Within r2SCAN meta-GGA, LaAu3Ge (space group Cm) is found to have an average Bader charge of La of 1.76 e, an average Bader charge of Au of -0.66 e and an average Bader charge of Ge of 0.23 e.

Within r2SCAN+rVV10, Fr2Rb5O2Br3 (space group I4/mmm) is found to have an average Bader charge of Fr of 0.79 e, an average Bader charge of Rb of 0.79 e, an average Bader charge of O of -1.50 e and an average Bader charge of Br of -0.85 e.

Sr2ZrNbO6 (space group P4/mmm) was studied in r2SCAN meta-GGA, where its average Bader charge of Sr equals 1.64 e, its average Bader charge of Zr equals 2.61 e, its average Bader charge of Nb equals 2.52 e and its average Bader charge of O equals -1.40 e.

Within r2SCAN meta-GGA, Y8Si11 (space group Imm2) is found to have an average Bader charge of Y of 1.54 e and an average Bader charge of Si of -1.12 e.